Simulation summary

| Crystal | Symmetry | Theory | Remark | Magnetic moment [μB per formula unit] |
|---|---|---|---|---|
| BaCaZr2O6 | Pmc21 | r²SCAN | - | 0.00 |
| CdU | No. 123 | r²SCAN | another spin order may be lower | 2.03 |
| CuNiCo | No. 156 | PBEsol | other calculations of this phase find no net moment | 2.20 |
| Mn2Lu2Si2C | No. 12 | r²SCAN | - | 0.00 |
| Fe5ZrB2 | No. 71 | r²SCAN | - | 10.85 |
| Mn2GeSe4 | No. 65 | TM | not the ground state | 0.00 |
| Zr3In2N2 | P-3m1 | r²SCAN+rVV10 | - | 0.00 |
| 1T-HfTe2 | P-3m1 | r²SCAN | - | 0.00 |
| Mn8Ba8O21 | No. 6 | HSE06 | - | 0.00 |
| GaTaF6 | R-3 | r²SCAN+U | - | 0.00 |
| ZnNiMg2 | No. 12 | r²SCAN | - | 0.00 |
| Ga4Mn2Sc | No. 139 | r²SCAN+rVV10 | other calculations of this phase find no net moment | 5.41 |
| CsTeO2F | Cm | r²SCANh | - | 0.00 |
| Co4NiS8 | No. 216 | r²SCAN | - | 0.00 |
| Mn7S2Cl10 | No. 164 | r²SCAN+U+rVV10 | the magnetic order is undecided | 5.00 |
| W3VS2Se4Te2 | P3m1 | HLE17 | another spin order may be lower | 1.07 |
| AlNi2Sc | No. 62 | r²SCAN | - | 0.00 |
| Na3TiPt4 | I-43m | r²SCAN | - | 0.00 |
| scheelite-type Mo2SmLiO8 | No. 82 | r²SCAN | 4f moments left out | 0.00 |
| Cd2Hg2TeSe3 | No. 5 | r²SCAN+rVV10 | - | 0.00 |
| ZnNiCoSi | No. 216 | HSE06 | doubtful; another spin order may be lower | 1.56 |
| Ti2PbO5 | No. 59 | HSE06 | - | 0.00 |
| parahibbingite (Fe2O3H3Cl) | - | r²SCAN | - | 0.00 |
| Pd4PrCa3 | No. 123 | r²SCAN | 4f moments left out | 0.00 |
| Pb4BaSe5 | No. 139 | r²SCAN+rVV10 | - | 0.00 |
| Li12Al13O26 | R-3 | r²SCAN | - | 0.00 |
| LiFeO(SO4) | P-1 | r²SCAN | - | 0.00 |
| NiPt6Os | No. 123 | MS0 | another spin order may be lower | 1.23 |
| LaKTe4 | No. 125 | r²SCAN | - | 0.00 |
| Li2Mn3VO8 | R-3m | PBE+U | another spin order may be lower | 12.00 |
| Hg3O2F2 | No. 199 | r²SCAN+rVV10 | - | 0.00 |
| SnCoCdSe4 | No. 82 | PBEsol | not the ground state | 3.00 |